Computed values

Q: What does r2SCAN with HSE06 band edges give for the point defect F_O in BaSiO3 (barium metasilicate) in No. 19 (site 4a at 0.24 0.61 0.83)?
A: The ε(+/-) − Ev is 4.62 eV and the Ec − ε(+/-) is 1.76 eV.

Task: estimate the optB88-vdW result for Hf2VSe4Te2 in No. 156.
Answer: electronic density of states near the Fermi level (within about 0.2 eV) 0.420 states/eV per atom, spin polarization near the Fermi level 61.72 % and max. atomic spin moment ms 1.396 μB

Q: What does r2SCAN give for In12Sn3Bi in No. 123?
A: The (ρλ)_max (worst transport axis) is 14.8 ×10⁻¹⁶ Ω m².

Q: What does r2SCAN give for U2Co2In in No. 127?
A: The cell volume per atom is 18.7 Å³/atom.